Crystal & Space group & Theory & Spread of the superconducting gap over the Fermi surface in r2SCAN, with any correction for spin-orbit coupling [%] & London penetration depth without defects in r2SCAN, with any correction for spin-orbit coupling [nm] & Coherence length without defects in r2SCAN, with any correction for spin-orbit coupling [nm] & Product of λ and the phonons' mean square energy in r2SCAN, with any correction for spin-orbit coupling [meV²] & Logarithmic mean energy of the phonons that couple in r2SCAN, with any correction for spin-orbit coupling [meV] \\
\hline
orthorhombic B$_{4}$Mo$_{3}$ & Immm, #71 & DFT (r2SCAN) & 49 & 44 & 33 & 1064 & 25.5 \\